1. C2 Hf1 Mo3 N4 Zr2 (space group Amm2): LDA (remark: doubtful: it includes the strain energy of another functional's geometry) energy of mixing from Hf2ZrCN2 and Mo2ZrCN2 in the I4/mmm structure -6.153 meV/atom